Si₇₂C₉N₉H₁₀ glass (2.497 g/cc)
functional: r2SCAN+rVV10
remark: a learned potential made the glass
Young's modulus of elasticity: 141.662 GPa
average nearest-neighbor bond length: 2.164 Å
E_form: 0.059 eV per atom
P: 1.954 GPa

Si₃₆C₆₄ glass (2.043 g/cc)
functional: r2SCAN+rVV10
remark: a learned potential made the glass
Young's modulus of elasticity: 138.118 GPa
average nearest-neighbor bond length: 1.812 Å
E_form: 0.515 eV per atom
P: -3.107 GPa

amorphous Si65N35 at 2.270 g/cm³
functional: r2SCAN+rVV10
remark: a learned potential made the glass
Young's modulus of elasticity: 130.859 GPa
average coordination number: 3.570
average nearest-neighbor bond length: 2.031 Å
E_form: -0.440 eV per atom
P: -5.884 GPa

Si₄₆N₁₉H₃₅ glass (1.956 g/cc)
functional: r2SCAN+rVV10
remark: a learned potential made the glass
Young's modulus of elasticity: 64.729 GPa
average nearest-neighbor bond length: 2.028 Å
E_form: -0.246 eV per atom
P: 0.203 GPa

Si₂₃C₃₁N₂₇H₁₉ glass (2.807 g/cc)
functional: r2SCAN+rVV10
remark: a learned potential made the glass
Young's modulus of elasticity: 249.637 GPa
average coordination number: 3.474
average nearest-neighbor bond length: 1.675 Å
E_form: -0.339 eV per atom
P: 7.984 GPa

B₅₉N₄₁ glass (3.486 g/cc)
functional: r2SCAN+rVV10
remark: a learned potential made the glass
Young's modulus of elasticity: 738.558 GPa
average coordination number: 4.340
average nearest-neighbor bond length: 1.579 Å
E_form: -0.522 eV per atom
P: 43.332 GPa

tetragonal Sr₂CuGa₃Al₄ in P4̄m2
functional: DFT (r2SCAN)
Young's modulus of elasticity: 81.5 GPa
Poisson's coefficient ν: 0.29
calculated density: 4.50 g/cm^3
modulus of hydrostatic compression: 64.1 GPa

Si₅₄N₁₂H₃₄ glass (2.168 g/cc)
functional: r2SCAN+rVV10
remark: a learned potential made the glass
Young's modulus of elasticity: 89.3 GPa
average nearest-neighbor bond length: 2.146 Å
E_form: -0.0629 eV per atom
P: 3.4 GPa

trigonal Li₃LaAs₂ in P3̄m1
functional: hybrid DFT (HSE06)
Young's modulus of elasticity: 101.9 GPa
G: 43 GPa
bulk modulus B: 54 GPa
Ranganathan–Ostoja-Starzewski index of elastic anisotropy: 0.93

amorphous B53Si47 at 2.061 g/cm³
functional: r2SCAN+rVV10
remark: a learned potential made the glass
Young's modulus of elasticity: 134.099 GPa
average coordination number: 4.873
average nearest-neighbor bond length: 2.029 Å
E_form: 0.322 eV per atom
P: -4.768 GPa